Computed values

Compound	Symmetry	System	Method	Remark	Result
Cu$_2$MgSiSe$_2$S$_2$	Fmm2	H$_{i}$ center	HSE	-	(+/-) level relative to the valence band maximum 1.02 eV; (+/-) level's depth below the conduction band minimum 1.39 eV
ScAlN2	Pmc21	N vacancy, site 2a at 0 0.18 0.56	r2SCAN with HSE06 band edges	-	(0/-) level relative to the valence band maximum 3.19 eV; (0/-) level's depth below the conduction band minimum 1.03 eV; (-/2-) level relative to the valence band maximum 4.10 eV; (-/2-) level's depth below the conduction band minimum 0.13 eV
C$_{20}$H$_{14}$O$_2$	P-1	V$_{O}$ center	DD-RSH-CAM	further charges may be stable	(+/0) level relative to the valence band maximum 1.83 eV; (+/0) level's depth below the conduction band minimum 3.12 eV
In$_2$AsP	P-4m2	V$_{In}$ center	r2SCAN+rVV10 with HSE06 band edges	further charges may be stable	(+/3-) level relative to the valence band maximum 0.80 eV; (+/3-) level's depth below the conduction band minimum 0.09 eV
H-type lanthanum pyrosilicate	-	O$_{i}$ center	DD-RSH-CAM	-	(2+/+) level relative to the valence band maximum 1.60 eV; (2+/+) level's depth below the conduction band minimum 6.96 eV; (+/0) level relative to the valence band maximum 2.59 eV; (+/0) level's depth below the conduction band minimum 5.96 eV; (0/2-) level relative to the valence band maximum 3.78 eV; (0/2-) level's depth below the conduction band minimum 4.77 eV
Cu$_2$ZnSiTeS$_3$	Cm	V$_{Zn}$ center	r2SCAN with HSE06 band edges	-	(0/-) level relative to the valence band maximum 0.12 eV; (0/-) level's depth below the conduction band minimum 1.73 eV; (-/2-) level relative to the valence band maximum 0.53 eV; (-/2-) level's depth below the conduction band minimum 1.31 eV
KAuSe	Cmcm	Se vacancy	DD-RSH-CAM	further charges may be stable	(+/0) level relative to the valence band maximum 0.32 eV; (+/0) level's depth below the conduction band minimum 3.18 eV
AgMg$_2$GaS$_4$	I-42m	V$_{Mg}$ center	HSE	further charges may be stable	(-/2-) level relative to the valence band maximum 1.24 eV; (-/2-) level's depth below the conduction band minimum 2.03 eV
monoclinic lanthanum monosilicate	-	Si$_{i}$ center	HSE	-	(2-/4-) level relative to the valence band maximum 5.76 eV; (2-/4-) level's depth below the conduction band minimum 0.48 eV
LaAgOTe	P4/nmm	N$_{Te}$ center	HSE	-	(0/-) level relative to the valence band maximum 0.03 eV; (0/-) level's depth below the conduction band minimum 2.37 eV
Rb$_2$TbYO$_4$	P-3m1	Zr$_{Y}$ center	DD-RSH-CAM	further charges may be stable; 4f levels left out	(+/0) level relative to the valence band maximum 6.14 eV; (+/0) level's depth below the conduction band minimum 0.78 eV
Te$_2$SeO$_7$	Pmn2$_1$	Sb$_{Te}$ center	HSE	-	(+/-) level relative to the valence band maximum 1.83 eV; (+/-) level's depth below the conduction band minimum 2.72 eV